Simulation summary

1. Ti-Rh-Sn compound Ti2Rh3Sn (P-3m1): DFT (r2SCAN) Fermi-level DOS including spin-orbit effects 0.73 per eV per atom
2. barium lanthanum indium sulfide (Ba2LaInS5) (Cmc21): hybrid DFT (HSE06) calculated smallest valence-to-conduction band separation at the same k-point 2.54 eV, calculated fundamental gap including spin–orbit effects 2.52 eV
3. Y-Ni-Ga compound Y2Ni3Ga (P63/mmc): DFT (r2SCAN) width of the energy range where the principal components of Re ε differ in sign 0.00 eV, average interband contribution to Im(ε) in the 800–2500 nm range 36
4. lanthanum indium oxide (La3In5O12) (Ia-3d): hybrid DFT (HSE06) magnetization M 0.00 μB/atom
5. hafnium tantalum beryllium silicide (HfTaBeSi) (P21/m): DFT (r2SCAN) modulus of elasticity in shear 128 GPa, E 309 GPa
6. ZnGa4P4S (R3m): hybrid DFT (HSE06) calculated smallest valence-to-conduction band separation at the same k-point 2.35 eV, calculated fundamental gap including spin–orbit effects 2.25 eV, mass per unit volume 4.07 g/cm^3, formation energy ΔE_cp relative to the most competing phases 16 meV/atom
7. zinc vanadium oxide (Zn3V2O8) (Cmce), (130)-oriented surface, O (out of ZnO2) termination above O (out of VO), Zn, a half-occupied layer of O, V (out of VO), O, ZnO (out of ZnO2) and O: DFT (r2SCAN) surface energy γ 0.63 J/m^2
8. Pt2PdSi (Cmcm): DFT (r2SCAN) colour parameter L* 78, CIE a* 2, b* value 3, metric chroma C*_ab 4
9. CuPS3 (P42/mnm), temperature: 300 K: DFT (r2SCAN) 3rd-order/2nd-order force ratio in percent for thermal displacements with classical statistics 19, Γ_4ph as a percentage of Γ_total for heat-carrying phonons 15, percentage contribution of tunneling to thermal conductivity 4
10. KTbTeSe (R3m): r2SCAN+rVV10 shifted to the HSE06 gap n_o(589 nm) 2.74, c-axis refractive index at 589 nm 2.46
11. Al3C (R-3m): DFT (r2SCAN) calculated band-gap energy 0.00 eV
12. AgVAsO6 (C2/c): DFT (r2SCAN) volume 11.2 Å^3/atom
13. rubidium zinc beryllium fluoride (RbZnBe3F9) (P-6c2): DFT (r2SCAN) B/G 2.26, compressional wave velocity 5.22 km/s, transverse sound velocity 2.76 km/s, average sound speed v_avg 3.08 km/s, Debye characteristic temperature 387 K, κ_ph,min 1.1 W/(m K)
14. Al(110) [Fm-3m] on a Ca3SnO(110) [Pm-3m] substrate: r2SCAN+rVV10 closest atomic contact across the interface 2.65 Å, interfacial dipole energy 1.89 eV
15. Ba8Rh3S (R-3m): r2SCAN+rVV10 Ba 5d PDOS at E_F (states/eV/Ba atom) 0.51, Rh 4d PDOS at E_F (states/eV/Rh atom) 0.090, S 3p PDOS at E_F (states/eV/S atom) 0.14
16. zinc tin oxide (Zn2SnO4) (Cmmm): DFT (r2SCAN) average Zn Bader charge 1.31 e, average Sn Bader charge 2.55 e, average O Bader charge -1.29 e
17. CoTa/a-ZrO2 stack: DFT (r2SCAN) (remark: a learned potential made the glass) Φ_m,vac (separated metal slab) 4.097 eV, work of adhesion W_ad for rigid separation 3.167 J/m^2
18. rubidium potassium cadmium phosphide (RbKCd2P2) (P-3m1), temperature: 300 K: r2SCAN+rVV10 median v_g (heat carriers, lowest-κ direction) 1.1 km/s, median relaxation time of heat-carrying phonons along the lowest-κ direction 7.3 ps
19. Co-Ru-Ir compound CoRu4Ir4 (I4/mmm): DFT (r2SCAN) stiffness coefficient c11 643 GPa, stiffness coefficient c12 136 GPa, stiffness coefficient c13 213 GPa, stiffness coefficient c33 538 GPa, stiffness coefficient c44 254 GPa, stiffness coefficient c66 156 GPa
20. Sr-Ag-Zn-Sn compound Sr2AgZn3Sn4 (P-4m2), tin-119 Mössbauer spectra: DFT (r2SCAN) average isomer shift relative to CaSnO3 or SnO2 2.05 mm/s
21. yttrium tungsten nitride (YWN3) (P21/m): r2SCAN+SOC largest principal value of the undoped σ/τ tensor at 900 K 0.00025 ×10¹⁸ per Ω m s, relaxation-time-normalized conductivity at 900 K (undoped, second-highest principal value) 0.00016 ×10¹⁸ per Ω m s, undoped σ/τ along the least conducting axis at 900 K 0.00012 ×10¹⁸ per Ω m s
22. lithium neptunium vanadium selenide (Li4Np3VSe8) (R-3m): DFT (r2SCAN) magnetization M 0.88 μB/atom
23. langbeinite-type Ba2Zr2Si3O12: an estimate of Ce³⁺'s light (r2SCAN+U ΔSCF and a learned potential's force constants, scaled to measurement) (remark: in a strongly distorted host) estimated photon energy of 5d → 4f emission from trivalent cerium 3.74 eV
24. Ba-Y-In compound BaY4In5 (P4/mmm): DFT (r2SCAN) number of 5p electrons per barium atom in filled states 5.9, band center ε_5p − E_F of occupied Ba states -14.20 eV, number of 4d electrons per yttrium atom in filled states 2.1, band center ε_4d − E_F of occupied Y states -2.01 eV, number of 5s electrons per indium atom in filled states 1.3, band center ε_5s − E_F of occupied In states -5.67 eV